YbPt4Hg [No. 216]; DFT (r2SCAN); density of states at the Fermi level with spin-orbit coupling 1.59 per eV per atom
Cs2PuV3F12 [C2/m]; r2SCAN+U; E_f -3.35 eV/atom